crystal	space group	functional	minimum Ga–Ga interatomic distance [angstrom]	nearest-neighbour Tb–Ga distance [angstrom]
tetragonal Tb3Ga2	I4/mcm	r2SCAN	2.77	2.92